DFT results

tetragonal LaIn2Ga2 (I4/mmm) by DFT-r2SCAN → reflectance (450 nm) 64 %, reflectance (550 nm) 59 %, reflectance (633 nm) 57 %, reflectance (650 nm) 58 %
ZrFe6P4 (P-6m2) by DFT-r2SCAN (remark: metallic, and in good metals electrons carry most of the heat) → bulk over shear modulus 1.34, longitudinal sound speed 6.60 km/s, transverse sound speed 4.04 km/s, mean sound speed 4.46 km/s, Debye temperature 581 K, minimum lattice thermal conductivity 1.6 W/(m K)
monoclinic InAlTe3 (P21/c) by r2SCAN+rVV10 shifted to the HSE06 gap → refractive index at 589 nm (along b) 3.36, refractive index at 589 nm (at 11° from c) 3.50, refractive index at 589 nm (at 23° from a) 3.88
orthorhombic Ag2PtZrO5 (Pmn21) by DFT-r2SCAN → energy of formation -1.44 eV/atom
rhombohedral Tl2CaGeBr6 (R3) by r2SCAN+rVV10 → energy of formation -1.21 eV/atom
zinc-blende GeSi (F-43m), interstitial H by r2SCAN with HSE06 band edges → emission width at 300 K (hole capture at charge 0) 0.19 eV
tetragonal Pd5AlI2 (I4/mmm) by r2SCAN+rVV10 → mean Bader basin volume (Pd) 17.5 Å³, mean Bader basin volume (Al) 6.7 Å³, mean Bader basin volume (I) 34.0 Å³
CaY2Se3 (Immm) by DFT-HSE06 → calculated band gap 0.00 eV
cubic BeTe (F-43m), start: r²SCAN by GW (G0W0 from r2SCAN) → calculated band gap 3.26 eV; vs experiment: band gap = 2.8 eV (indirect)
monoclinic TiV5C4N2 (C2) by DFT-r2SCAN → volume 9.0 Å³/atom
hexagonal Gd10Si8O3 (P6/mmm) by DFT-r2SCAN → elastic constant (C11) 166 GPa, elastic constant (C12) 55.8 GPa, elastic constant (C13) 51.1 GPa, elastic constant (C33) 245 GPa, elastic constant (C44) 65.5 GPa
orthorhombic ordered Hg0.25Cd0.75Se (Pmn21), vacancy on the cadmium sublattice (VCd), site 4b at 0.25 0.67 0.0 by r2SCAN+rVV10 with HSE06 band edges → zero phonon line (electron capture at charge -1) 0.50 eV, relaxation energy (electron capture at charge -1) 0.43 eV, mean phonon energy (electron capture at charge -1) 11 meV, lower bound on the Huang Rhys factor (electron capture at charge -1) 39.0, classical barrier to nonradiative capture (electron capture at charge -1) 0.00 eV
tetragonal Fe3Co4Si (P4/mmm) by DFT-r2SCAN → bulk modulus 208 GPa
Sr3MgFe2O9 (P-3m1), -4.5% biaxial strain in the (0001) plane by DFT-PBEsol (remark: doubtful) → mean electron mass 1.85 m_e
triclinic Hf2MoO6 (P-1) by r2SCAN+U (remark: without LO-TO splitting) → top optical phonon 783 cm-1
monoclinic Cd2Sn2SbP3 (C2) by r2SCAN+rVV10 → rms displacement along one axis at 298 K (Cd) 0.130 Å, rms displacement along one axis at 298 K (Sn) 0.104 Å, rms displacement along one axis at 298 K (Sb) 0.110 Å, rms displacement along one axis at 298 K (P) 0.107 Å
Fe3Co7 (P4/mmm) by DFT-r2SCAN → volume 11.2 Å³/atom
rhombohedral Sr2BN2Br (R-3m) by DFT-r2SCAN → net moment 0.00 μB/atom
tetragonal Hf2PdAu3 (P4mm) by DFT-r2SCAN → nearest neighbours (Hf–Au) 2.82 Å, nearest neighbours (Pd–Au) 2.84 Å
trigonal SrSb2O6(11-20) grown on orthorhombic GeS(100) by r2SCAN+rVV10 with HSE06 band edges → valence offset (film less substrate) -3.45 eV, conduction offset (film less substrate) -0.28 eV
Zn3SeS2 (Imm2) by ensemble Monte Carlo (on r2SCAN's valleys corrected by HSE06) → fall of the electrons' velocity between the field of its maximum and twice that field 35 %, maximum drift velocity of electrons 1.83 10⁷ cm/s, field at which electrons reach 90% of their maximum velocity 42 kV/cm, electron mobility along the field by Monte Carlo 590 cm²/(V s), field at the electrons' peak velocity 55 kV/cm, mean energy of electrons at 100 kV/cm 0.880 eV
hexagonal ZrPo (P63/mmc), +1.5% uniaxial strain along [1-100], other dimensions held by r2SCAN+SOC (remark: doubtful) → mean Fermi velocity 3.438 10⁵ m/s
triclinic C6F8O4 (P-1), +3% uniaxial strain along [100] by B3PW91 → calculated band gap 4.83 eV
Sr2InGaS5 (Cmc21) by DFT-r2SCAN → mean on site force constant (Sr) 74 N/m, mean on site force constant (In) 122 N/m, mean on site force constant (Ga) 178 N/m, mean on site force constant (S) 109 N/m